Computed values

| formula | space group | system | functional | remark | result |
|---|---|---|---|---|---|
| Mg2YWO6 | R3 | - | r²SCAN | - | N(E) within ~0.2 eV of E_F 0.679 states/eV per atom |
| Mn3Fe2Co2 | R-3m | - | r²SCAN | - | N(E) within ~0.2 eV of E_F 1.516 states/eV per atom |
| Y3ZnGa3Ge2 | P-62m | - | r²SCAN | - | N(E) within ~0.2 eV of E_F 0.305 states/eV per atom |
| AuPdAgIn | Pmmm | - | optB88-vdW | - | N(E) within ~0.2 eV of E_F 0.406 states/eV per atom; mean carrier speed at the Fermi energy 7.466 10⁵ m/s |
| MgHfIrGa | F-43m | - | revTPSS | - | N(E) within ~0.2 eV of E_F 0.410 states/eV per atom; mean carrier speed at the Fermi energy 4.535 10⁵ m/s |
| ZrGaMg2 | I4/mmm | - | MS1 | - | N(E) within ~0.2 eV of E_F 0.913 states/eV per atom; mean carrier speed at the Fermi energy 3.517 10⁵ m/s |
| TiTa4Fe5 | P4/mmm | -1.2% biaxial strain parallel to (001) | GGA-PBEsol | doubtful | N(E) within ~0.2 eV of E_F 0.773 states/eV per atom; spin polarization around the Fermi energy 67.27 %; E(ε) − E(0) 4.236 meV per atom |
| HfTaSe2Te2 | Cm | 2D slab, 1-layer | LDA | - | N(E) within ~0.2 eV of E_F 0.447 states/eV per atom |
| BaIr2BAs | I4mm | (1 0 0) face, 9.9 Å thick film | HSE06 | - | N(E) within ~0.2 eV of E_F 0.287 states/eV per atom |
| Au2CuSn4 | C2/m | (0 0 1) face, 5.9 Å thick film | GGA-PBEsol | - | N(E) within ~0.2 eV of E_F 0.390 states/eV per atom |
| PdNiInSn | P4mm | -3.6% uniaxial strain along [001], other dimensions held | GGA-PBEsol | - | N(E) within ~0.2 eV of E_F 0.358 states/eV per atom; mean carrier speed at the Fermi energy 6.801 10⁵ m/s; E(ε) − E(0) 17.30 meV per atom; σ (uniaxial, tension positive) -9.435 GPa |
| IrZnGa | P-62m | - | r²SCAN | - | N(E) within ~0.2 eV of E_F 0.362 states/eV per atom |
| HfNiGe2 | Pmn21 | -1.5% biaxial strain parallel to (100) | WC | - | N(E) within ~0.2 eV of E_F 0.397 states/eV per atom |
| RhCo2Pt | I-4m2 | (1 0 0) face, 5.5 Å thick film | GGA-PBEsol | - | N(E) within ~0.2 eV of E_F 1.706 states/eV per atom; maximum local spin moment 1.947 Bohr magnetons |
| CoNi2Al | R-3m | - | r2SCAN+rVV10 | - | N(E) within ~0.2 eV of E_F 0.829 states/eV per atom; mean carrier speed at the Fermi energy 3.218 10⁵ m/s; spin polarization around the Fermi energy -59.76 %; maximum local spin moment 2.011 Bohr magnetons |
| Mg2Ge | P-62m | - | TASK | - | N(E) within ~0.2 eV of E_F 0.089 states/eV per atom |